Calculated properties

1. monoclinic OsRbCsO2F4 (space group Cm), biaxially strained by -1.5% in the (001) plane: SOGGA11 calculated minimum direct band gap 1.448 eV
2. monoclinic Zn5Ag5Mg2 (space group C2/m): r2SCAN imaginary part of the interband dielectric function at 3 eV 9.0, imaginary part of the interband dielectric function at 5 eV 2.5